We ran r2SCAN meta-GGA on IrGdCa2 (space group Cmcm) and found that its calculated energy gap is 0.0 eV. We ran r2SCAN meta-GGA on Pd4Zn (space group R-3m) and found that its logarithmic derivative of the magnetic moment with respect to volume is 0.41 and its bulk modulus is 170 GPa. When InCu (space group Cmcm) is calculated with r2SCAN meta-GGA, the wavelength of the dip in R(λ) is 620 nm and the dip reflectance is 69 %. We ran r2SCAN+rVV10 on P63/mmc Zr2InN(0001) on Pnma NiSi(111) and found that its W_sep is 4.50 J m⁻², its shortest nearest-neighbour distance across the interface is 2.46 Å and its contact potential V_c is 0.08 eV.